First-principles data

Compound & Symmetry & Functional & Remark & Result \\
\hline
MgMn4O8 & R-3m & r²SCAN+U & - & volume of the unit cell (hexagonal axes, 39 atoms) 446.5 Å³ \\
hexagonal Al2Rh & P-62m, hexagonal & PBEsol & - & volume of the unit cell 128.0 Å³; number of atoms in the cell 9 \\
Rh3IrAl4 & P4/mmm & HSE12s & - & volume of the unit cell 104.1 Å³; number of atoms in the cell 8 \\
TiWCo3Al3 & R-3m & MACE-MPA-0 (machine-learned potential) & - & volume of the unit cell (hexagonal axes) 316.0 Å³; number of atoms in the cell 24 \\
trigonal Eu2O2Se & P-3m1, trigonal & PBEsol & - & volume of the unit cell 89.99 Å³; number of atoms in the cell 5; volume per atom 18.00 Å³ \\
monoclinic In4P6S18 & P21/c, monoclinic & MS2 & - & volume of the unit cell (56 atoms) 1350 Å³ \\
tetragonal Hf2O8TiZr & P-4m2, tetragonal & PBE & - & volume of the unit cell 132.5 Å³; number of atoms in the cell 12 \\
TiAl3N4 & Pm-3m & PET-OMAD-S (machine-learned potential) & - & volume of the unit cell 68.86 Å³; number of formula units Z 1; volume per atom 8.607 Å³ \\
tetragonal CoHf5Ir4 & P4/mmm, tetragonal & r²SCAN & not the ground state & volume of the unit cell (10 atoms) 171.1 Å³ \\
Ba2Au3Ga & Pmm2 & r²SCAN & - & volume of the unit cell (6 atoms) 169.2 Å³; volume per atom 28.20 Å³ \\
orthorhombic Hf2MoSi8Zr & C222, orthorhombic & PBE & - & volume of the unit cell 373.9 Å³; number of atoms in the cell 24 \\
hexagonal ordered W0.5Mo0.5S2 & P-6m2, hexagonal & LDA & - & volume of the unit cell (6 atoms) 102.0 Å³ \\